Calculated properties

## hexagonal HfWN2 [P-6]
DFT (r2SCAN) results
unit cell volume: 138.1 Å³
number of atoms in the cell: 12
volume per atom: 11.51 Å³

## NbSn2S6 [C2/m]
r2SCAN+D3(BJ) results
volume of the conventional unit cell: 400.6 Å³
number of formula units Z: 2
volume per atom: 22.25 Å³

## tetragonal ScNi2Si2 [I4/mmm]
DFT-PBE results
unit cell volume (10 atoms): 140.1 Å³

## orthorhombic SnSi2CGe2 [Imm2]
MACE-MPA-0 (machine-learned potential) results
cell volume (12 atoms): 234.1 Å³